Computed values

Within DFT-r2SCAN, Zr6AuBi (No. 200) is found to have a field gradient Vzz (Zr) of -7.75 ×10²¹ V/m², a field gradient's asymmetry (Zr) of 0.90, a quadrupole coupling size (Zr) of 33.0 MHz, a highest NQR line (Zr) of 8.87 MHz, a field gradient Vzz (Au) of 0.00 ×10²¹ V/m² and a field gradient Vzz (Bi) of 0.00 ×10²¹ V/m². Within DFT-r2SCAN, AgSn5 (No. 65) is found to have a field gradient Vzz (Ag) of 3.83 ×10²¹ V/m² and a field gradient's asymmetry (Ag) of 0.31. Within DFT-r2SCAN, La2AgSn (No. 123) is found to have a field gradient Vzz (Sn) of -2.31 ×10²¹ V/m² and a field gradient's asymmetry (Sn) of 0.00. Within r²SCAN+rVV10, Cs3Sn2Cl7 (No. 139) is found to have a field gradient Vzz (Sn) of -0.63 ×10²¹ V/m² and a field gradient's asymmetry (Sn) of 0.00.